First-principles data

- tetragonal BiLaOTe$_2$ (space group P4/nmm, tetragonal): r2SCAN+rVV10 shifted to the HSE06 gap refractive index at long wavelengths 4.58, electronic permittivity 21.0, birefringence at long wavelengths 1.783, birefringence at 589 nm 1.412, onset of direct absorption at 1 per μm 0.93 eV
- rhombohedral In$_7$Ag$_2$La$_3$ (space group R$\bar{3}$m, rhombohedral): DFT-r2SCAN electrons per atom (filled shells, In 5s) 1.1, band centre from the Fermi level (filled shells, In 5s) -5.79 eV, electrons per atom (filled shells, In 5p) 2.2, band centre from the Fermi level (filled shells, In 5p) -2.91 eV
- La8PdAu2 (space group C2/m): DFT-r2SCAN unscreened plasma energy of free electrons 2.40 eV, least unscreened plasma energy over polarisations 2.14 eV, lowest plasmon 10.80 eV, plasmonic quality −ε1/ε2 at 633 nm 0.54, sunlight absorbed by an opaque piece 34 %, daylight through a 10 nm film 24 %
- NbVP4 (space group Cm): DFT-r2SCAN magnetic moment 0.00 μB per atom
- cubic diamond (C), Sn–Sn complex ($\mathrm{Sn_{C}}$–$\mathrm{Sn_{C}}$): DFT-HSE06 (remark: Sn_C–Sn_C(0) may not be converged) binding energy (positive if they attract) (Fermi level at mid-gap) -4.51 eV, binding energy (positive if they attract) (between neutral defects) -4.51 eV
- hashemite (CrBaO$_4$): DFT-HSE06 (remark: from a calculation that gave no moduli) elastic constant C11 83.0 GPa, elastic constant C12 39.6 GPa, elastic constant C13 40.8 GPa, elastic constant C33 97.8 GPa, elastic constant C44 -3.6 GPa, elastic constant C66 12.7 GPa
- trigonal Sm$_2$SiCl$_2$ (space group P$\bar{3}$m1, trigonal): r2SCAN+rVV10 nearest neighbours (Sm–Cl) 2.86 Å, nearest neighbours (Sm–Si) 2.91 Å
- SrAgInF6 (space group P42nm): DFT-r2SCAN (remark: has imaginary modes) most imaginary phonon frequency -17 cm-1, highest phonon frequency 515 cm-1
- La2MgScNi4Ga4 (space group C2/m): N12 formation energy -0.60 eV per atom
- MoSi2-type AlCr$_2$, Mo replacing Cr ($\mathrm{Mo_{Cr}}$), 10% Mo-doped: DFT-PBEsol density of states within about 0.4 eV of the Fermi level 0.767 states/eV per atom
- rhombohedral NpSm$_3$Cs$_3$S$_8$ (space group R$\bar{3}$m, rhombohedral): r2SCAN+rVV10 (remark: 4f levels left out) energy above hull 0.0 meV/atom, density 4.71 g/cm³, net moment without 4f moments 0.00 μB per formula unit
- monoclinic Pd$_3$YGe$_2$ (space group C2/m, monoclinic): DFT-r2SCAN states at the Fermi level per eV per atom of its element (Y 4d) 0.61, states at the Fermi level per eV per atom of its element (Pd 4d) 0.30, states at the Fermi level per eV per atom of its element (Ge 4s) 0.034, states at the Fermi level per eV per atom of its element (Ge 4p) 0.47
- Mg9In2Bi (space group P4/mmm): DFT-r2SCAN reflectance (450 nm) 78 %, reflectance (550 nm) 78 %, reflectance (633 nm) 77 %, reflectance (650 nm) 77 %
- rhombohedral Au$_3$SbS$_3$ (space group R3c, rhombohedral): DFT-r2SCAN electron effective mass 0.42 electron masses
- triclinic C$_{17}$H$_{13}$ClCuN$_2$O$_6$ (space group P$\bar{1}$, triclinic): r2SCAN+rVV10 volume 10.1 Å³ per atom
- I-4 ZnAl2Te4(100) on I4/mmm K2MgH4(001): r2SCAN+rVV10 with HSE06 band edges valence offset (film less substrate) -1.33 eV, conduction offset (film less substrate) -3.73 eV
- orthorhombic NbTi$_2$P (space group Cmcm, orthorhombic): DFT-r2SCAN plasma frequency 2.78 eV, rms Fermi velocity 2.69 ×10⁵ m/s, resistivity times mean free path 18.4 ×10⁻¹⁶ Ω m², lowest plasma frequency 2.50 eV, highest plasma frequency 2.95 eV, resistivity times mean free path along best axis 17.0 ×10⁻¹⁶ Ω m²
- monoclinic MnN$_2$H$_4$F$_2$ (space group C2/m, monoclinic): r2SCAN+rVV10 quadrupole coupling size (N) 1.26 MHz, highest NQR line (N) 1.20 MHz, field gradient Vzz (F) 11.8 ×10²¹ V/m², field gradient's asymmetry (F) 0.01
- MnZn13 (space group C2/m): DFT-r2SCAN mean Bader basin volume (Mn) 14.5 Å³, mean Bader basin volume (Zn) 14.7 Å³
- I4/mmm Rb2CaH4(001) on F-43m DyNiSb(100): r2SCAN+rVV10 work of separation 0.90 J/m², shortest distance across 1.69 Å, interface dipole -2.92 eV
- tetragonal Ti$_4$HfC$_5$ (110) surface (space group I4/mmm, tetragonal), 6.6 Å thick: DFT-r2SCAN work function 4.22 eV
- monoclinic NpCu$_2$K$_2$S$_4$ (space group C2/m, monoclinic): DFT-r2SCAN volume 22.3 Å³ per atom
- cubic Cr$_2$WTa (space group Fm$\bar{3}$m, cubic): DFT-r2SCAN colour CIELAB (L*) 80, colour CIELAB (a*) -1, colour CIELAB (b*) -3, colour CIELAB (C*) 3
- NaAsI3 (space group C2/m): r2SCAN+rVV10 energy above hull 54 meV/atom, cohesive energy 2.35 eV/atom, density 4.05 g/cm³, formation energy with spin-orbit coupling -0.631 eV/atom
- orthorhombic AlPO$_4$ (space group Cmcm, orthorhombic): DFT-r2SCAN energy above hull 55 meV/atom, cohesive energy 5.86 eV/atom, density 3.49 g/cm³; vs observed: AlPO4 (phase not stated): density 2.59 g/cm³ (298 K, hexagonal)
- monoclinic In$_2$Mn$_2$TlCl$_7$ (space group C2/m, monoclinic): r2SCAN+U+rVV10 hole mass (along a) 1.3 m_e, hole mass (along b) 1.5 m_e
- orthorhombic ZnLa$_2$S$_4$ (space group Pnma, orthorhombic): r2SCAN+rVV10 volume 27.2 Å³ per atom
- tetragonal Tl$_2$AuTi (space group P4/mmm, tetragonal): LAK formation energy 0.30 eV per atom
- triclinic V$_4$ZnCu$_3$O$_{14}$ (space group P1, triclinic): Boltzmann equation in r2SCAN+U (remark: without scattering by spins) ratio of the best direction's lattice thermal conductivity to the worst's at 300 K by the Boltzmann equation in r2SCAN+U 1.90, lattice thermal conductivity in its worst direction at 300 K by the Boltzmann equation in r2SCAN+U 0.94 W/(m K), mean lattice thermal conductivity in r2SCAN+U at 300 K 1.48 W/(m K)
- Nb5Te4 (space group I4/m): DFT-r2SCAN formation energy -0.44 eV per atom
- Gd3Bi5O12 (space group I-43m): DFT-r2SCAN electrons per atom (filled shells, Bi 6p) 1.6, band centre from the valence band top (filled shells, Bi 6p) -3.00 eV, electrons per atom (filled shells, O 2p) 5.0, band centre from the valence band top (filled shells, O 2p) -1.99 eV
- BaLa2Cr2O7 (space group I4/mmm): r2SCAN+U elastic constant (C11) 303 GPa, elastic constant (C12) 79.7 GPa, elastic constant (C13) 106 GPa, elastic constant (C33) 297 GPa, elastic constant (C44) 92.2 GPa, elastic constant (C66) 89.9 GPa